DFT results

## AgZn3InS5 (P1)
r2SCAN meta-GGA results
volume of the unit cell: 429.0 Å³
number of atoms in the cell: 20

## ScNbO4 (Cmcm)
HSE06 hybrid DFT results
cell volume (24 atoms): 343.3 Å³